With PBEsol+D3(BJ)-ATM, we obtain for SrGeF6 (Fm-3m, no. 225) a volume of the conventional unit cell (Z = 4) of 587.0 Å³.
With MACE-MPA-0 (machine-learned potential), we obtain for Sr2HfPtO6 (C2/m, no. 12) a volume of the conventional unit cell of 266.5 Å³ and a number of formula units Z of 2.
With r2SCAN+U, we obtain for Cs2NiPdF6 (P4/mmm, no. 123) a unit cell volume (Z = 1) of 157.1 Å³.
Calculations on Li2GeOSe2 (Cmc21, no. 36) with r2SCAN yield a volume of the conventional unit cell (24 atoms) of 461.3 Å³.
Calculations on Ti5Ru4Al (P4/mmm, no. 123) with PBEsol yield a cell volume (10 atoms) of 144.3 Å³.
Calculations on TiNb2Al9 (Fmmm, no. 69) with r2SCAN+SOC yield a unit cell volume (48 atoms) of 755.3 Å³.
With r2SCAN+SOC, we obtain for GeSi7C2 (R3m, no. 160) a unit cell volume (hexagonal axes) of 492.2 Å³ and a number of formula units Z of 3.
Calculations on W2MnPtNi2 (P4mm, no. 99) with PET-OMat-S (machine-learned potential) yield a cell volume V (Z = 1) of 79.85 Å³ and a volume per atom of 13.31 Å³.
Calculations on delafossite CuScO2 (R-3m, no. 166) with PBEsol yield a volume of the unit cell (hexagonal axes, Z = 3) of 150.5 Å³.
With MACE-MPA-0 (machine-learned potential), we obtain for CuAl5 (R-3c, no. 167) a volume of the conventional unit cell (hexagonal axes, Z = 6) of 562.3 Å³.
With r2SCAN, we obtain for SmPtGe (Pnma, no. 62) a unit cell volume of 241.9 Å³ and a number of atoms in the cell of 12.
Calculations on Sc2CoGa2 (Amm2) with MACE-MPA-0 (machine-learned potential) yield a conventional cell volume (10 atoms) of 171.5 Å³.
Calculations on CuB2O4 (I-42d) with HSEsol yield a volume of the conventional unit cell of 725.8 Å³, a number of atoms in the cell of 84 and a volume per atom of 8.640 Å³.
With HSE06+D3, we obtain for HgTeS2 (C2/m) a cell volume (8 atoms) of 202.4 Å³.
Calculations on Sr2BeSi2O7 (P-421m, no. 113) with r2SCAN yield a volume of the conventional unit cell of 300.2 Å³ and a number of formula units Z of 2.
Calculations on Mg3Ta2TiOs6 (Cmmm) with PET-MAD-S 1.6 (machine-learned potential) yield a unit cell volume (Z = 2) of 368.2 Å³.
Calculations on V2W (C2/m, no. 12) with HSE06 yield a unit cell volume (Z = 4) of 167.6 Å³ and a volume per atom of 13.96 Å³.
With HSE06, we obtain for CuZnScSe3 (Cm, no. 8) a volume of the conventional unit cell (Z = 2) of 290.8 Å³.
With MACE-MPA-0 (machine-learned potential), we obtain for BaIrNiCu (R3m, no. 160) a volume of the conventional unit cell (hexagonal axes) of 262.1 Å³ and a number of formula units Z of 3.
Calculations on Tl3Fe3O2Cl8 (Fmm2, no. 42) with r2SCAN+U+rVV10 yield a unit cell volume (Z = 4) of 1630 Å³.
With PBEsol, we obtain for RhCd2 (P4/mmm, no. 123) a volume of the conventional unit cell of 61.17 Å³, a number of atoms in the cell of 3 and a volume per atom of 20.39 Å³.
Calculations on Rb2CdCl2Br2 (I4/mmm) with LDA yield a cell volume V of 435.9 Å³ and a number of atoms in the cell of 14.
With vdW-DF, we obtain for Mg3ZnAg2 (P4/mmm, no. 123) a cell volume V of 114.2 Å³ and a number of formula units Z of 1.
With HSE06, we obtain for Sr2P2O2S3 (C2/m, no. 12) a volume of the conventional unit cell of 351.5 Å³ and a number of formula units Z of 2.